First-principles data

formula & symmetry & system & functional & remark & result \\
\hline
NaMgF3 & Pnma & at 300 K & r2SCAN & - & lattice thermal conductivity κ$_L$ 3.8 W/m-K; phonon thermal conductivity of the isotopically pure crystal 3.8 W/m-K; phonon thermal conductivity for a grain size of 100 nm 3.3 W/m-K; thermal diffusivity α (lattice only) 1.2 mm²/s; volumetric specific heat at constant volume 3.15 MJ/(m³ K); anharmonic phonon linewidth as a percentage of phonon frequency (weighted by heat capacity) 3.6 \\
Ag1 Ga1 Ge1 Se4 & I$\bar{4}$, No. 82 & for T = 600 K & r2SCAN+rVV10 & - & κ$_L$,a 0.95 W/m-K; LTC along the b-axis 0.95 W/m-K; c-axis phonon thermal conductivity k$_{ph}$ 1.0 W/m-K \\
Ni1 O10 Te2 V2 & P$\bar{1}$, No. 2 & for T = 300 K & r2SCAN+U & - & lattice thermal conductivity κ$_L$ 4.3 W/m-K; phonon thermal conductivity of the isotopically pure crystal 4.4 W/m-K; phonon thermal conductivity for a grain size of 100 nm 3.3 W/m-K; thermal diffusivity α (lattice only) 1.7 mm²/s; volumetric specific heat at constant volume 2.59 MJ/(m³ K); anharmonic phonon linewidth as a percentage of phonon frequency (weighted by heat capacity) 2.0 \\
Ni1 O6 Pu1 Sr1 & C2/c, No. 15 & for T = 300 K & r2SCAN+U & - & κ$_L$,a 5.2 W/m-K; LTC along the b-axis 5.0 W/m-K; c-axis phonon thermal conductivity k$_{ph}$ 3.4 W/m-K \\
S1 Se1 Si1 & Ima2, No. 46 & for T = 300 K & r2SCAN+rVV10 & - & lattice thermal conductivity κ$_L$ 4.6 W/m-K; phonon thermal conductivity of the isotopically pure crystal 4.7 W/m-K; phonon thermal conductivity for a grain size of 100 nm 3.5 W/m-K; thermal diffusivity α (lattice only) 3.5 mm²/s; volumetric specific heat at constant volume 1.34 MJ/(m³ K); anharmonic phonon linewidth as a percentage of phonon frequency (weighted by heat capacity) 1.8 \\
HoOF & R-3m & at 600 K & r2SCAN & - & lattice thermal conductivity κ$_L$ 3.4 W/m-K; phonon thermal conductivity of the isotopically pure crystal 3.4 W/m-K; phonon thermal conductivity for a grain size of 100 nm 2.8 W/m-K; thermal diffusivity α (lattice only) 1.1 mm²/s; volumetric specific heat at constant volume 3.08 MJ/(m³ K); anharmonic phonon linewidth as a percentage of phonon frequency (weighted by heat capacity) 6.3 \\
Cl1 O4 Tm1 W1 & P$\bar{1}$, No. 2 & for T = 300 K & r2SCAN & - & lattice thermal conductivity κ$_L$ 2.6 W/m-K; phonon thermal conductivity of the isotopically pure crystal 2.6 W/m-K; phonon thermal conductivity for a grain size of 100 nm 2.0 W/m-K; thermal diffusivity α (lattice only) 1.3 mm²/s; volumetric specific heat at constant volume 1.93 MJ/(m³ K); anharmonic phonon linewidth as a percentage of phonon frequency (weighted by heat capacity) 2.7 \\
A15 Mo$_3$Si & - & for T = 600 K & r2SCAN & metallic, and in good metals electrons carry most of the heat; by r2SCAN, their part is 56 W/(m K) at 300 K; the lattice part leaves out scattering by electrons, so may be too high & lattice thermal conductivity κ$_L$ 21 W/m-K; phonon thermal conductivity of the isotopically pure crystal 25 W/m-K; phonon thermal conductivity for a grain size of 100 nm 14 W/m-K; thermal diffusivity α (lattice only) 7.6 mm²/s; volumetric specific heat at constant volume 2.76 MJ/(m³ K); anharmonic phonon linewidth as a percentage of phonon frequency (weighted by heat capacity) 0.66 \\
Cu2 Hg1 S1 Si1 Te3 & Cm, No. 8 & for T = 300 K & r2SCAN+rVV10 & - & lattice thermal conductivity κ$_L$ 1.2 W/m-K; phonon thermal conductivity of the isotopically pure crystal 1.2 W/m-K; phonon thermal conductivity for a grain size of 100 nm 0.85 W/m-K; thermal diffusivity α (lattice only) 0.79 mm²/s; volumetric specific heat at constant volume 1.54 MJ/(m³ K); anharmonic phonon linewidth as a percentage of phonon frequency (weighted by heat capacity) 3.7 \\
Mg2Al2Se3S2 & P-3m1 & at 600 K & r2SCAN+rVV10 & - & lattice thermal conductivity κ$_L$ 4.0 W/m-K; phonon thermal conductivity of the isotopically pure crystal 4.1 W/m-K; phonon thermal conductivity for a grain size of 100 nm 3.1 W/m-K; thermal diffusivity α (lattice only) 2.2 mm²/s; volumetric specific heat at constant volume 1.83 MJ/(m³ K); anharmonic phonon linewidth as a percentage of phonon frequency (weighted by heat capacity) 3.9 \\
Cr1 O4 Rh1 Zn1 & Imma, No. 74 & for T = 300 K & r2SCAN+U & - & κ$_L$,a 47 W/m-K; LTC along the b-axis 54 W/m-K; c-axis phonon thermal conductivity k$_{ph}$ 48 W/m-K \\
Cs1 Se4 Y1 & P4/nbm, No. 125 & for T = 300 K & r2SCAN+rVV10 & - & κ$_L$,a 2.0 W/m-K; LTC along the b-axis 2.0 W/m-K; c-axis phonon thermal conductivity k$_{ph}$ 0.97 W/m-K \\
Be2 H2 P1 Rb1 & Cmcm, No. 63 & for T = 300 K & r2SCAN & - & lattice thermal conductivity κ$_L$ 5.1 W/m-K; phonon thermal conductivity of the isotopically pure crystal 5.1 W/m-K; phonon thermal conductivity for a grain size of 100 nm 4.1 W/m-K; thermal diffusivity α (lattice only) 3.4 mm²/s; volumetric specific heat at constant volume 1.50 MJ/(m³ K); anharmonic phonon linewidth as a percentage of phonon frequency (weighted by heat capacity) 2.4 \\
InAl2N3 & Cc & at 300 K & r2SCAN & - & lattice thermal conductivity κ$_L$ 61 W/m-K; phonon thermal conductivity of the isotopically pure crystal 61 W/m-K; phonon thermal conductivity for a grain size of 100 nm 17 W/m-K; thermal diffusivity α (lattice only) 26 mm²/s; volumetric specific heat at constant volume 2.31 MJ/(m³ K); anharmonic phonon linewidth as a percentage of phonon frequency (weighted by heat capacity) 0.33 \\
BaSnF6 & R-3 & at 300 K & r2SCAN & - & lattice thermal conductivity κ$_L$ 2.0 W/m-K; phonon thermal conductivity of the isotopically pure crystal 2.0 W/m-K; phonon thermal conductivity for a grain size of 100 nm 1.8 W/m-K; thermal diffusivity α (lattice only) 0.81 mm²/s; volumetric specific heat at constant volume 2.42 MJ/(m³ K); anharmonic phonon linewidth as a percentage of phonon frequency (weighted by heat capacity) 3.8 \\
La2 O1 S2 & P2$_1$/c, No. 14 & for T = 600 K & r2SCAN & - & κ$_L$,a 1.6 W/m-K; LTC along the b-axis 1.9 W/m-K; c-axis phonon thermal conductivity k$_{ph}$ 1.8 W/m-K \\